At the HSE06 hybrid DFT level, tetragonal As<sub>4</sub>BeMgSi<sub>2</sub> (I-4) shows a cell volume (16 atoms) of 338.1 Å³ and a volume per atom of 21.13 Å³.

According to PET-OMat-S (machine-learned potential), hexagonal CaYPt<sub>4</sub>In<sub>2</sub> intermetallic (P-6m2) has a conventional cell volume of 166.9 Å³ and a number of formula units Z of 1.

According to PBE+D3(BJ), WReSeTe3 (P3m1) has a unit cell volume (Z = 1) of 136.3 Å³.

According to SevenNet-l3i5 (machine-learned potential), LiSmTe2 (R-3m) has a cell volume V (hexagonal axes) of 354.8 Å³, a number of formula units Z of 3 and a volume per atom of 29.57 Å³.

At the DFT (PBEsol) level, C15b HfNi<sub>5</sub> shows a conventional cell volume (24 atoms) of 285.0 Å³.

According to r2SCAN meta-GGA, cubic ThAu<sub>2</sub>In intermetallic (Fm-3m) has a unit cell volume of 364.8 Å³ and a number of formula units Z of 4.

At the BEEF-vdW level, monoclinic strontium zinc yttrium telluride SrZn<sub>2</sub>YTe<sub>4</sub> (P2/m) shows a unit cell volume of 251.8 Å³, a number of atoms in the cell of 8 and a volume per atom of 31.48 Å³.

At the HSE06 hybrid DFT level, orthorhombic ordered Ga<sub>0.5</sub>Al<sub>0.5</sub>N (Pmc2<sub>1</sub>) shows a unit-cell volume (8 atoms) of 86.96 Å³.

At the SevenNet-0+D3(BJ) (machine-learned potential) level, monoclinic C<sub>4</sub>H<sub>12</sub>Br<sub>4</sub>CuN<sub>2</sub> (C2/c) (remark: doubtful: it relaxed to a cell whose proportions differ from the given one's by over 8%) shows a unit cell volume (92 atoms) of 1107 Å³ and a volume per atom of 12.03 Å³.

According to MACE-MPA-0 (machine-learned potential), tetragonal lithium thallium bismuth oxide Li<sub>2</sub>TlBiO<sub>4</sub> (I-42m) has a unit cell volume (Z = 2) of 226.2 Å³ and a volume per atom of 14.14 Å³.

According to r2SCAN meta-GGA, tetragonal niobium indium boride Nb<sub>2</sub>InB<sub>2</sub> (P4/mbm) has a cell volume V of 131.6 Å³, a number of formula units Z of 2 and a volume per atom of 13.16 Å³.

According to MACE-MPA-0 (machine-learned potential), AlBi3Ga2H3Rb3 (R3) has a cell volume V (hexagonal axes) of 1026 Å³ and a number of atoms in the cell of 36.

According to r2SCAN+rVV10, Li2AgBiBr6 (C2) has a conventional cell volume of 540.6 Å³ and a number of atoms in the cell of 20.

According to r2SCAN meta-GGA, orthorhombic CdS<sub>2</sub>Se<sub>2</sub>Zn<sub>3</sub> (Cmm2) has a volume of the conventional unit cell of 358.0 Å³, a number of formula units Z of 2 and a volume per atom of 22.38 Å³.

At the DFT (PBEsol) level, tetragonal Ca<sub>4</sub>GeTe<sub>5</sub> (I4) shows a unit cell volume of 607.5 Å³ and a number of formula units Z of 2.

At the PET-MAD-S 1.6+D3(BJ) (machine-learned potential) level, monoclinic AlB<sub>5</sub>N<sub>5</sub>P (Cm) shows a unit-cell volume of 280.9 Å³, a number of formula units Z of 2 and a volume per atom of 11.70 Å³.